Simulation summary

BiAu8Sr2 (C2/m) / r²SCAN / E above hull 83 meV atom⁻¹ / cohesive energy Ec 3.45 eV atom⁻¹ / DOS at the Fermi level 0.31 per eV per atom / unenhanced Sommerfeld coefficient γ 8.0 mJ/(mol K²) / ρ 13.23 g/cm³ / formation energy E_f calculated with spin–orbit coupling (SOC) -0.401 eV atom⁻¹